{"formula": "Hf4SSe6Te", "sg": "Pm", "xc": "PET-MAD-S 1.6+D3(BJ) (machine-learned potential)", "cell volume V [Å³]": 305.8, "number of atoms in the cell": 12, "volume per atom [Å³]": 25.49}
{"formula": "YIr2Si2", "sg": "P4/nmm", "xc": "DFT (PBEsol)", "cell volume V (Z = 2) [Å³]": 163.5, "volume per atom [Å³]": 16.35}
{"formula": "Au6In2Sb", "sg": "C2/m", "xc": "DFT (PBEsol)", "cell volume V (18 atoms) [Å³]": 344.4}
{"formula": "B2 ScRu", "sg": "Pm-3m", "xc": "DFT (r2SCAN)", "cell volume V (Z = 1) [Å³]": 32.56}
{"formula": "thallium hafnium tin telluride (Tl2HfSnTe4)", "sg": "P2/m, monoclinic", "xc": "r²SCAN+rVV10", "cell volume V [Å³]": 259.8, "number of atoms in the cell": 8}
{"formula": "radium strontium lanthanum iodide (RaSrLaI7)", "sg": "C2/m, monoclinic", "xc": "r²SCAN+rVV10", "cell volume V (Z = 4) [Å³]": 2984, "volume per atom [Å³]": 74.60}
{"formula": "yttrium palladium telluride (Y6PdTe2)", "sg": "P-62m, hexagonal", "xc": "r²SCAN+rVV10", "cell volume V [Å³]": 243.1, "number of atoms in the cell": 9}
{"formula": "ε-AuSn2", "xc": "MACE-MPA-0 (machine-learned potential)", "cell volume V [Å³]": 611.1, "number of atoms in the cell": 24}
{"formula": "SrCuPF", "sg": "P4/nmm, tetragonal", "xc": "DFT (PBEsol)", "cell volume V (8 atoms) [Å³]": 133.2}
{"formula": "copper mercury gallium sulfide (CuHg2GaS4)", "sg": "C2, monoclinic", "xc": "DFT (PBEsol)", "cell volume V [Å³]": 345.3, "number of atoms in the cell": 16}
{"formula": "La-Rh-Zn-Sn compound La3RhZn3Sn2", "sg": "P-62m, hexagonal", "xc": "DFT (PBEsol)", "cell volume V [Å³]": 208.3, "number of atoms in the cell": 9, "volume per atom [Å³]": 23.15}
{"formula": "PtSSe", "sg": "Cm", "xc": "HSE06+D3(BJ)", "cell volume V [Å³]": 330.7, "number of atoms in the cell": 18}
{"formula": "BaLaBiBeS5", "sg": "P212121, orthorhombic", "xc": "r²SCAN+rVV10", "cell volume V [Å³]": 835.9, "number of formula units Z": 4}
{"formula": "Cu6In3AlGa2O12", "sg": "P-31m, trigonal", "xc": "MACE-MPA-0 (machine-learned potential)", "cell volume V [Å³]": 305.4, "number of formula units Z": 1}
{"formula": "dimanganese nitride", "sg": "I41/amd, tetragonal", "xc": "DFT (r2SCAN)", "cell volume V [Å³]": 138.7, "number of formula units Z": 4}
{"formula": "Ta-W-Ru compound Ta3WRu2", "sg": "P4/mmm, tetragonal", "xc": "PET-MAD-S 1.6 (machine-learned potential)", "cell volume V [Å³]": 96.92, "number of formula units Z": 1, "volume per atom [Å³]": 16.15}
{"formula": "zinc carbodiimide", "sg": "I-42d, tetragonal", "xc": "PET-OMAD-S+D3(BJ) (machine-learned potential)", "cell volume V (Z = 8) [Å³]": 404.4, "volume per atom [Å³]": 12.64}
{"formula": "Sr-Ni-Al compound SrNi2Al5", "sg": "Immm, orthorhombic", "xc": "DFT (r2SCAN)", "cell volume V (Z = 2) [Å³]": 277.8}
{"formula": "In-Ga-Al compound InGa3Al", "sg": "C2/m, monoclinic", "xc": "DFT (r2SCAN)", "cell volume V [Å³]": 401.8, "number of formula units Z": 4}
{"formula": "lanthanum scandium oxide", "sg": "P3m1, trigonal", "xc": "SevenNet-0 (machine-learned potential)", "cell volume V (5 atoms) [Å³]": 71.28, "volume per atom [Å³]": 14.26}
{"formula": "RbKAs2F8", "sg": "C2, monoclinic", "xc": "DFT (PBEsol)", "cell volume V [Å³]": 434.3, "number of formula units Z": 2}
{"formula": "In6Ga2Te7S", "sg": "Amm2, orthorhombic", "xc": "PET-OMat-S (machine-learned potential)", "cell volume V (32 atoms) [Å³]": 1017, "volume per atom [Å³]": 31.77}
{"formula": "Pt4SiGe3", "sg": "I4mm, tetragonal", "xc": "DFT (r2SCAN)", "cell volume V [Å³]": 250.9, "number of formula units Z": 2}
{"formula": "Ba11Ir3O18(O2)2", "sg": "C2221, orthorhombic", "xc": "DFT (r2SCAN)", "cell volume V [Å³]": 2376, "number of atoms in the cell": 144}
{"formula": "SnGeC14", "sg": "P-4m2", "xc": "DFT (LDA)", "cell volume V [Å³]": 116.7, "number of formula units Z": 1}
{"formula": "CoNi2InN", "sg": "P4/mmm", "xc": "DFT (r2SCAN)", "cell volume V (5 atoms) [Å³]": 56.45}
{"formula": "Li-Pr-Bi compound Li3PrBi2", "sg": "P-3m1, trigonal", "xc": "DFT (r2SCAN)", "cell volume V (Z = 1) [Å³]": 144.1}
{"formula": "Ag4Zn2TiGeTe8", "sg": "C2, monoclinic", "xc": "DFT (r2SCAN)", "cell volume V [Å³]": 979.7, "number of atoms in the cell": 32, "volume per atom [Å³]": 30.61}
{"formula": "YZrBO5", "sg": "C2/c, monoclinic", "xc": "DFT (PBE)", "cell volume V (32 atoms) [Å³]": 372.8}
{"formula": "Be2Mg2STe3", "sg": "Pmm2", "xc": "hybrid DFT (HSE06)", "cell volume V [Å³]": 200.1, "number of atoms in the cell": 8}
{"formula": "CuAsO2", "sg": "P-1", "xc": "r²SCAN+rVV10", "cell volume V (8 atoms) [Å³]": 109.0}
{"formula": "titanium aluminum carbide (Ti3Al3C5)", "sg": "P63/mmc, hexagonal", "xc": "DFT (r2SCAN)", "cell volume V (22 atoms) [Å³]": 234.2}